Computed values

BaSc2As2 (I4/mmm) | DFT (PBEsol) | phonon-limited resistivity at 300 K 55 μΩ cm
Ca3AgMg2 (P4/mmm), on the lattice of Ca3AgIn2 | DFT (r2SCAN) | phonon-limited resistivity at 300 K 11 μΩ cm